First-principles data

At the r2SCAN+rVV10 level, HoS (space group Fm-3m) shows a unit-cell volume (Z = 4) of 162.6 Å³.
According to HSE, orthorhombic CaZnO₂ (space group Pmmn, #59) has a unit-cell volume (Z = 2) of 94.12 Å³ and a volume per atom of 11.77 Å³.
At the GGA-PBE level, monoclinic Sn₃S₂Se (space group C2/c, #15) shows a unit cell volume of 618.3 Å³ and a number of formula units Z of 4.
According to HSE, BaLaNi2As2 (space group P-3m1) has a unit cell volume (Z = 1) of 132.6 Å³.
At the PET-OMat-S (machine-learned potential) level, trigonal In₅GaN₆ (space group P3m1, #156) shows a unit cell volume of 184.6 Å³ and a number of atoms in the cell of 12.
According to r²SCAN, rhombohedral LaY₃Hf₃ZrO₁₄ (space group R3̄m, #166) has a volume of the unit cell (hexagonal axes) of 876.2 Å³ and a number of formula units Z of 3.
According to r²SCAN, monoclinic NaTlTiO₃ (space group C2/c, #15) has a unit cell volume (Z = 4) of 354.0 Å³.
At the GGA-PBEsol level, hexagonal WN (space group P6₃mc, #186) shows a cell volume V (Z = 2) of 46.19 Å³.
According to r²SCAN, hexagonal Ni₂ZrIn (space group P6₃/mmc, #194) has a unit cell volume (8 atoms) of 127.1 Å³.
According to r²SCAN, marcasite-type MnSb₂ has a unit cell volume (6 atoms) of 145.9 Å³ and a volume per atom of 24.31 Å³.
At the optB86b-vdW level, CoTiO3 (space group R-3) shows a unit cell volume (hexagonal axes) of 303.6 Å³ and a number of formula units Z of 6.
At the r2SCAN+rVV10 level, tetragonal LaVO₄ (space group I4₁/amd, #141) shows a cell volume of 361.2 Å³ and a number of atoms in the cell of 24.
At the r²SCAN level, Cd3SSeTe (space group P3m1) shows a unit-cell volume of 142.9 Å³ and a number of formula units Z of 1.
At the r²SCAN level, rhombohedral Li₃Ga₂ (space group R3̄m, #166) (remark: doubtful) shows a unit cell volume (hexagonal axes) of 221.9 Å³ and a number of atoms in the cell of 15.
According to r²SCAN, hexagonal Y₅Sn₃ (space group P6₃/mcm, #193) has a volume of the conventional unit cell (Z = 2) of 458.2 Å³.
According to r2SCAN+rVV10, orthorhombic Sn₄SiGe₃O₁₆ (space group Imm2, #44) has a volume of the unit cell of 501.2 Å³, a number of formula units Z of 2 and a volume per atom of 10.44 Å³.
At the MACE-MPA-0 (machine-learned potential) level, W2Mo (space group Cmcm) shows a cell volume of 190.8 Å³ and a number of atoms in the cell of 12.
At the PET-OMat-S (machine-learned potential) level, monoclinic PdAuZn (space group Cm, #8) shows a unit cell volume (12 atoms) of 189.3 Å³.
According to rigid-ion Morse (force field), orthorhombic Ba₂CaTi₃O₉ (space group Cmmm, #65) has a unit cell volume of 370.6 Å³ and a number of formula units Z of 2.
According to SevenNet-0+D3(BJ) (machine-learned potential), rhombohedral NaSbS₃ (space group R3c, #161) has a volume of the unit cell (hexagonal axes) of 679.0 Å³ and a number of atoms in the cell of 30.
According to r²SCAN, tetragonal Sc₂Rh₅CuB₂ (space group P4/mbm, #127) has a unit-cell volume (20 atoms) of 259.0 Å³.
At the LDA level, tetragonal CsYCdN₂ (space group P4̄m2, #115) shows a volume of the unit cell of 116.4 Å³, a number of formula units Z of 1 and a volume per atom of 23.28 Å³.
According to EAM (force field), orthorhombic MoAl (space group Pmma, #51) has a volume of the conventional unit cell of 70.22 Å³ and a number of atoms in the cell of 4.
At the r2SCAN+D3(BJ) level, C2H6S6 (space group P21/c) shows a volume of the unit cell (Z = 2) of 461.1 Å³.